Calculated properties

Formula	Space group	Functional	Electric field gradient V_zz at Sc [×10²¹ V/m²]	(V_xx − V_yy)/V_zz at the Sc site	Magnitude of the Sc quadrupole coupling constant [MHz]	Highest ν_NQR(Sc) [MHz]	Electric field gradient V_zz at Mg [×10²¹ V/m²]	(V_xx − V_yy)/V_zz at the Mg site
Au₂CuMg₂Sc₂Zn	P4̄m2, No. 115	r2SCAN	-0.13	0.30	0.684	0.145	-0.09	0.79